| crystal | symmetry | functional | result |
|---|---|---|---|
| TaNbC | No. 164 | optB86b-vdW | cell volume 83.46 Å³; number of atoms in the cell 6 |
| Y2Pd2O5 | No. 84 | GGA-PBEsol | volume of the conventional unit cell (Z = 2) 219.5 Å³ |
| Zr2GeSi3 | C2/m | PET-OMat-S (machine-learned potential) | volume of the unit cell 413.6 Å³; number of atoms in the cell 24; volume per atom 17.23 Å³ |
| Li2TiV3O8 | No. 166 | r2SCAN+U | cell volume (hexagonal axes, Z = 3) 430.5 Å³ |
| MnCoAs6P2 | No. 163 | GGA-PBE | unit cell volume (Z = 2) 331.8 Å³ |
| BaInPbH | No. 156 | r2SCAN+rVV10 | volume of the unit cell 108.2 Å³; number of atoms in the cell 4 |
| AlVO4 | F-43m | r2SCAN-L | cell volume (24 atoms) 505.0 Å³; volume per atom 21.04 Å³ |
| ordered Hg0.5Cd0.5BeTe2 | No. 82 | r2SCAN meta-GGA | volume of the unit cell (16 atoms) 450.6 Å³ |
| SrHg | No. 221 | GGA-PBEsol | unit cell volume (Z = 1) 60.30 Å³; volume per atom 30.15 Å³ |
| zinc sulfide | No. 156 | MACE-MPA-0+D3(BJ) (machine-learned potential) | unit cell volume 312.0 Å³; number of formula units Z 8 |
| KSrCu2P2 | No. 164 | r2SCAN+rVV10 | unit cell volume 128.1 Å³; number of formula units Z 1 |
| CsMnO2 | No. 141 | r2SCAN+U | unit cell volume 319.8 Å³; number of atoms in the cell 16; volume per atom 19.99 Å³ |
| marcasite-type RuP2 | Pnnm | r2SCAN meta-GGA | unit cell volume (Z = 2) 87.48 Å³ |
| Cd2OTe | No. 122 | r2SCAN meta-GGA | cell volume (16 atoms) 380.6 Å³; volume per atom 23.79 Å³ |
| ordered Cd0.5Mg0.375Zn0.125Te | No. 119 | PET-OMAD-S+D3(BJ) (machine-learned potential) | conventional cell volume (32 atoms) 1018 Å³ |
| calcium hypophosphite | No. 15 | r2SCAN meta-GGA | unit cell volume (44 atoms) 562.8 Å³; volume per atom 12.79 Å³ |
| ordered RuGe0.5Si0.5 | No. 4 | PET-OMat-S (machine-learned potential) | unit-cell volume 111.6 Å³; number of atoms in the cell 8 |
| NbMoTe4 | P21/m | rVV10 | volume of the unit cell 325.4 Å³; number of formula units Z 2 |
| HgAlInS2Te2 | No. 5 | PET-OMAD-S (machine-learned potential) | unit-cell volume (Z = 2) 399.8 Å³; volume per atom 28.56 Å³ |
| Nb2MoAl7Co | No. 8 | r2SCAN meta-GGA | volume of the unit cell 332.1 Å³; number of formula units Z 2 |
| ZnBH5 | No. 15 | HSE06 hybrid DFT | cell volume V (28 atoms) 238.9 Å³ |
| VMoPt4 | No. 47 | r2SCAN-L | unit-cell volume (6 atoms) 90.36 Å³ |
| Zr3HfCN3 | No. 123 | vdW-DF2 | unit cell volume 104.0 Å³; number of formula units Z 1; volume per atom 13.00 Å³ |
| TiNiZn5 | No. 123 | r2SCAN meta-GGA | conventional cell volume 101.8 Å³; number of atoms in the cell 7 |